compound  symmetry  theory  unit cell volume (Z = 2) [Å³]
cubic trizinc diantimonide  Pn-3m  PET-OMat-S (machine-learned potential)  263.4